Calculated properties

r2SCAN+rVV10 predicts that face-centered cubic thorium(100) on a tetragonal strontium molybdate (001) substrate has a closest atomic contact across the interface of 2.29 Å and an interface dipole of 0.20 eV. r2SCAN+rVV10 gives Fm-3m ZrN(100) on I4/mmm Ba2SnO4(001) a closest atomic contact across the interface of 1.94 Å and an interface dipole of 1.17 eV.